crystal  symmetry  theory  conventional cell volume [Å³]  number of atoms in the cell  volume per atom [Å³]
Au6In2BiSb3  Pm  PET-OMat-S (machine-learned potential)  292.4  12  24.37